* FeCo<sub>4</sub>Al (C2/m, #12): DFT-r2SCAN shear modulus 102 GPa, E-modulus 258 GPa
* TaN2 (Cmcm): DFT-r2SCAN calculated direct band gap 1.33 eV
* cubic ZnGa<sub>2</sub>O<sub>4</sub>(111)/orthorhombic ScAlN<sub>2</sub>(100) [wurtzite (11-20)] heterojunction, fit 2: r2SCAN+rVV10 with HSE06 band edges ΔE<sub>v</sub> (ZnGa<sub>2</sub>O<sub>4</sub> relative to ScAlN<sub>2</sub>) -3.23 eV, ΔE<sub>c</sub> (ZnGa<sub>2</sub>O<sub>4</sub> relative to ScAlN<sub>2</sub>) -3.02 eV
* Sc<sub>3</sub>TlC (Pm-3m, #221): DFT-r2SCAN mean Bader basin volume V<sub>Bader</sub> of Sc 11.7 Å^3, mean Bader basin volume V<sub>Bader</sub> of Tl 40.4 Å^3, mean Bader basin volume V<sub>Bader</sub> of C 18.0 Å^3
* AgTa2S4 (P3m1): r2SCAN+rVV10 electric field gradient V<sub>zz</sub> at Ag -11.2 ×10²¹ V/m², η of the EFG at Ag 0.00
* Mo<sub>2</sub>SeS<sub>3</sub> (P-6m2, #187): r2SCAN+rVV10 shifted to the HSE06 gap calculated absorption edge offset above E<sub>g</sub> 0.69 eV, direct optical absorption onset E<sub>onset</sub> at 10 μm⁻¹ 2.06 eV, 589 nm absorption coefficient due to k-conserving transitions 11 per μm, maximum theoretical PV efficiency for a 0.5-micrometer-thick absorber (direct absorption only) 14.9 %
* LaAl<sub>4</sub> (I4/mmm, #139), (Al_La + La_Al) defect complex, charge: 0: DFT-r2SCAN E<sub>f</sub> (close antisite pair) 3.06 eV
* LaTaIr<sub>2</sub>Al (I-4m2, #119): DFT-r2SCAN shear modulus 19.4 GPa, E-modulus 55.9 GPa, Poisson ratio (ν) 0.44, crystal density 12.2 g cm⁻³, incompressibility K 156 GPa, elastic anisotropy (universal index) 0.75
* Bi3Sb (R3m): rev-vdW-DF2 magnetic moment per atom 0.00 Bohr magnetons per atom
* Y<sub>4</sub>BeI<sub>5</sub> (C2/m, #12): r2SCAN+rVV10 ΔE<sub>f</sub> -1.16 eV/atom
* SnSi<sub>3</sub>Ge<sub>3</sub>C (Cm, #8): PET-OMAD-S (machine-learned potential) G<sub>H</sub> 45.03 GPa, E<sub>VRH</sub> 115.0 GPa, maximum phonon frequency at Γ (simulation cell) 605.5 cm⁻¹, ΔH<sub>mix</sub> relative to SnSi<sub>6</sub>C (Cm) and SnGe<sub>6</sub>C (Cm) 23.88 meV atom⁻¹, Poisson's ratio (Hill) 0.277, theoretical Vickers hardness (H<sub>v</sub>, empirical model) 6.799 GPa
* KAs<sub>2</sub>F<sub>7</sub> (P2<sub>1</sub>/c, #14): r2SCAN+rVV10 m<sub>dh</sub>* 12 m_e, hole effective density of states (Nv) at 300 K 1e+21 per cm³, VB1–VB2 splitting 0.00 eV
* Ti<sub>6</sub>Co<sub>2</sub>Pd (Immm, #71): DFT-r2SCAN magnetic moment per atom 0.00 Bohr magnetons per atom
* Ti<sub>6</sub>BeSb<sub>2</sub> (P-62m, #189): DFT-r2SCAN N(E<sub>F</sub>) with SOC 0.59 per eV per atom
* La<sub>3</sub>SbI<sub>3</sub> (I4<sub>1</sub>32, #214): r2SCAN+rVV10 lanthanum 5d occupation number per atom 2.2, La 5d-band center vs. E<sub>F</sub> (occupied states) -2.85 eV, lanthanum 4f occupation number per atom 0.2, La 4f-band center vs. E<sub>F</sub> (occupied states) -2.30 eV, antimony 5s occupation number per atom 1.4, Sb 5s-band center vs. E<sub>F</sub> (occupied states) -9.59 eV
* TbNiZn (P-62m, #189): DFT-r2SCAN ΔE<sub>f</sub> -0.45 eV/atom
* WCoFe<sub>6</sub> (Fmmm, #69): PBEsol+DMFT largest long-lived d-shell local moment in the paramagnetic state 0.667 μB, max. d-shell μ<sub>inst</sub> 1.942 μB, ratio of the quasiparticle effective mass to the band mass 1.828
* MnF<sub>4</sub> (manganese(IV) fluoride) (P2<sub>1</sub>/c, #14), for T = 300 K: r2SCAN+U+rVV10 3rd-order/2nd-order force ratio in percent for thermal displacements with classical statistics 16, % of heat-carrying phonon scattering from 4ph processes 19, percentage contribution of tunneling to thermal conductivity 10
* Zr<sub>3</sub>O (R-3c, #167), uniaxial strain ∥ [11-20]: +1.5%: DFT-r2SCAN mean transverse strain ε<sub>trans</sub> -0.478 %
* Pd3Ge (Pm-3m): DFT-r2SCAN palladium 4d density of states at the Fermi energy per eV per palladium atom 0.31, germanium 4s density of states at the Fermi energy per eV per germanium atom 0.003, germanium 4p density of states at the Fermi energy per eV per germanium atom 0.036
* RbC<sub>2</sub>N<sub>7</sub>O<sub>6</sub> (P-1, #2): DFT-r2SCAN electric field gradient V<sub>zz</sub> at Rb -2.78 ×10²¹ V/m², η of the EFG at Rb 0.83, Rb NQCC (absolute value) 8.96 MHz, maximum rubidium nuclear quadrupole resonance (NQR) frequency 4.97 MHz
* 15R-carborundum (R3m, #160), Si self-interstitial (Si<sub>i</sub>): DFT-HSE06 (remark: further charges may be stable) charge-state transition level (4+/2+) referenced to the VBM 1.13 eV, charge-state transition level (4+/2+) under the CBM 1.73 eV, charge-state transition level (2+/0) referenced to the VBM 2.41 eV, charge-state transition level (2+/0) under the CBM 0.44 eV
* MgZrPt (Pnma, #62): DFT-r2SCAN N(E<sub>F</sub>) with SOC 0.52 per eV per atom, SOC-corrected cohesive energy 5.01 eV/atom
* Y<sub>5</sub>ScN<sub>6</sub> (C2/m, #12), Sc-site Co (Co<sub>Sc</sub>), under the most favorable growth conditions for the defect: r2SCAN with HSE06 band edges (remark: further charges may be stable) formation energy with the Fermi level at midgap 2.81 eV
* CoPd<sub>4</sub>Pt (C2/m, #12): DFT-r2SCAN logarithmic derivative of the magnetic moment with respect to volume 0.09, incompressibility K 192 GPa
* VP<sub>4</sub>O<sub>12</sub> (P2<sub>1</sub>, #4): r2SCAN+U m<sub>e</sub>* (DOS) 9.7 m_e, N<sub>C</sub> (300 K) 7.6e+20 per cm³, ΔE to next CB (same spin) 0.00 eV, energy separation to the opposite-spin conduction band minimum 0.79 eV, effective mass of holes 5.2 m_e, m<sub>dh</sub>* 5.1 m_e
* Ga4Sb3P (P-43m), -1.5% uniaxial strain along [111]: LAK E<sub>strain</sub> 2.128 meV atom⁻¹, uniaxial stress (+ tensile, − compressive) -1.740 GPa
* Zn3CdGa2N2O4 (P1): DFT-r2SCAN CBM effective mass 0.16 m_e
* ZrTiNb (C2/m, #12): DFT-r2SCAN imaginary dielectric function ε<sub>2</sub> (interband only) at 0.5 eV 123, imaginary dielectric function ε<sub>2</sub> (interband only) at 0.75 eV 84, imaginary dielectric function ε<sub>2</sub> (interband only) at 1 eV 56, imaginary dielectric function ε<sub>2</sub> (interband only) at 1.25 eV 42, imaginary dielectric function ε<sub>2</sub> (interband only) at 1.5 eV 32, imaginary dielectric function ε<sub>2</sub> (interband only) at 2 eV 23
* wurtzite cadmium(II) selenide (P6<sub>3</sub>mc, #186): DD-RSH-CAM with spin-orbit coupling calculated DD-RSH-CAM minimum direct gap minus fundamental gap 0.00 eV
* Bi<sub>0.875</sub>Y<sub>0.125</sub>VO<sub>4</sub> (I4<sub>1</sub>/amd, #141), randomly substituted solid solution: DFT-HSE06 E<sub>c</sub>(Γ) − E<sub>VBM</sub> 4.21 eV, energy of the lowest conduction band near the k-point (0, 0, 0.19) above the valence-band top 4.30 eV
* TiVSn<sub>2</sub>O<sub>8</sub> (Immm, #71): DFT-r2SCAN magnetic moment per atom 0.08 Bohr magnetons per atom